Computed values

Mo2PbCaO8 (I-4, #82); r2SCAN meta-GGA; unit cell volume (Z = 2): 336.5 Å³
chalcopyrite GaCuSe2 (I-42d, #122); PET-OMAD-S (machine-learned potential); unit cell volume (16 atoms): 343.7 Å³
Y4N3 (R-3m, #166); r2SCAN meta-GGA; volume of the unit cell (hexagonal axes, Z = 3): 364.3 Å³; volume per atom: 17.35 Å³
Cd11Hg12AgO24 (C2/m, #12); r2SCANh; unit cell volume (96 atoms): 1495 Å³